Simulation summary

C10H14CrN2NaO8 (space group C2/c) by r²SCAN+rVV10 → gap slope with pressure -28.0 meV/GPa, theoretical gap slope with log volume 0.57 eV, theoretical least direct gap slope with log volume -0.64 eV, log moment slope with log volume 0.02, hydrostatic bulk modulus 20.4 GPa
calcium silver silicide (Ca₂Ag₂Si) (space group C2/c) by r2SCAN → resistivity times mean free path along worst axis 62.0 ×10⁻¹⁶ Ω m²
Au₂Y₂GeSi (space group P3m1) by HSE06 → theoretical band gap 0.0 eV
iron iridium boride (Fe₉Ir₃B₄) (space group Pm) by r2SCAN → states at the Fermi level per eV per atom of its element (Fe 3d) 0.59, states at the Fermi level per eV per atom of its element (Ir 5d) 0.47, states at the Fermi level per eV per atom of its element (B 2p) 0.13
Ca3N2 (space group R-3c), (0001) surface, ending in N over 3 Ca, from the bulk band edges by HSE06 → surface electron affinity 0.8 eV
Pr(HCO₂)₃ (space group R3m) by r2SCAN (remark: signs depend on the cell's orientation) → second-harmonic coefficient (d22) 2.47 pm/V, second-harmonic coefficient (d33) -0.67 pm/V, second-harmonic coefficient (d31) 0.02 pm/V
Zr-Nb-Mn compound ZrNb₂Mn₉ (space group R-3m) by r2SCAN → mean Bader charge (Zr) 1.46 e, mean Bader charge (Nb) 0.66 e, mean Bader charge (Mn) -0.31 e
RbCeAuTe3 (space group Cmcm) by r²SCAN+rVV10 → energy of formation -1.1 eV/atom
Li-W-Rh compound Li₃WRh₄ (space group I4/mmm) by r2SCAN → permittivity at 633 nm (ε1) -5.6, permittivity at 633 nm (ε2) 32
CsH₂N(010) (space group P2₁/m), d_slab = 10.4 Å by PBEsol+D3(BJ) → surface ionization energy 2.9 eV
scandium indium gallium nitride (Sc₃In₃GaN₇) (space group R3m) by LDA (remark: doubtful: it includes the strain energy of another functional's geometry) → energy of formation -1.1 eV/atom
Fe9Al2Zn (space group P-3m1) by HSE06 → theoretical band gap 0.0 eV
ZnRuLaSr₃O₈ (space group Amm2), +1.6% (100) biaxial strain by HSE06 → net moment 0.2 μB/atom
Y-Ag-In compound Y₄Ag₂In₅ (space group P2/m) by r2SCAN → states at the Fermi level per eV per atom of its element (Y 4d) 1.10, states at the Fermi level per eV per atom of its element (Ag 4d) 0.058, states at the Fermi level per eV per atom of its element (In 5s) 0.037, states at the Fermi level per eV per atom of its element (In 5p) 0.42
CuSiF6 (space group P-1) by r2SCAN → magnetisation 0.13 T
lithium strontium platinum nitride (LiSr₂PtN₂) (space group Pmmm) by r2SCAN → plasma frequency 3.77 eV, rms Fermi velocity 8.18 ×10⁵ m/s, resistivity times mean free path 28.3 ×10⁻¹⁶ Ω m², lowest plasma frequency 0.45 eV, highest plasma frequency 6.47 eV, resistivity times mean free path along best axis 9.59 ×10⁻¹⁶ Ω m²